Calculated properties

BiIn2S4 in P4/nnc
functional: r2SCAN meta-GGA
unit-cell volume: 791.3 Å³
number of atoms in the cell: 28
volume per atom: 28.26 Å³

Th2N2S in P-3m1
functional: r²SCANh
unit-cell volume: 96.90 Å³
number of atoms in the cell: 5